{"compound": "Ba5 Ca1 Mg3", "space_group": "#193", "method": "r²SCAN", "hull distance [meV atom⁻¹]": 59, "cohesive energy (E_coh) [eV/atom]": 1.93, "DOS at the Fermi level [per eV per atom]": 0.90, "γ_bare [mJ/(mol K²)]": 19.17, "density [g/cm3]": 3.16}